DFT results

formula; space group; theory; result
rhombohedral Bi2Se3; R-3m; PET-OMAD-S+D3(BJ) (machine-learned potential); "cell volume (hexagonal axes) 398.5 Å³; number of atoms in the cell 15"
Fe2TeI3; P3m1; DFT-HSE06; cell volume (Z = 1) 224.2 Å³
GaSbO4; Cmmm; r²SCANh; "cell volume (Z = 2) 127.8 Å³; volume per atom 10.65 Å³"
ThNpO4; Fd-3m; DFT-r2SCAN; cell volume (Z = 16) 1345 Å³
HgTl2SiPo4; I-42m; r²SCAN+rVV10; "cell volume 529.3 Å³; number of formula units Z 2"
post-spinel CdRh2O4; -; DFT-r2SCAN; "cell volume (28 atoms) 303.5 Å³; volume per atom 10.84 Å³"
BaNiAs2; Fmm2; DFT-r2SCAN; "cell volume 758.4 Å³; number of formula units Z 8"
IrPt3Al6; P3m1; DFT-PBEsol; "cell volume 157.7 Å³; number of formula units Z 1"
RhPdNi2Ge2; P4mm; HSE03; cell volume (Z = 1) 78.42 Å³
MnIrCoPb; Imm2; HSE12s; "cell volume (8 atoms) 130.8 Å³; volume per atom 16.35 Å³"
GdSi; Pnma; DFT-PBEsol; cell volume (8 atoms) 172.5 Å³
Mn11NiP23N; P1; DFT-r2SCAN; "cell volume 486.0 Å³; number of formula units Z 1; volume per atom 13.50 Å³"